With PET-MAD-S 1.6+D3(BJ) (machine-learned potential), we obtain for perovskite KMgF3 (Pm-3m) a conventional cell volume (5 atoms) of 62.01 Å³ and a volume per atom of 12.40 Å³.